According to HSE06 + spin-orbit coupling, electron carriers in pyrochlore lutetium digermanate has a peak thermoelectric power factor per relaxation time at 300 K of 2.4 ×10¹⁰ W/(m K² s), a peak thermoelectric power factor per relaxation time at 600 K of 6.5 ×10¹⁰ W/(m K² s) and a peak thermoelectric power factor per relaxation time at 900 K of 12 ×10¹⁰ W/(m K² s). At the rev-vdW-DF2 level, LaYAgAl (P4mm) shows a density of states N(E) averaged over approximately EF ± 0.2 eV of 0.719 states/eV per atom and a mean Fermi velocity ⟨vF⟩ of 3.126 10⁵ m/s. At the DFT-r2SCAN level, FeCo5Ge3 (P63/mcm) shows a magnetic moment of 0.50 μB per atom. At the r²SCAN+rVV10 level, Sr3TaF11 (P21/c) shows a calculated band-gap energy of 5.49 eV.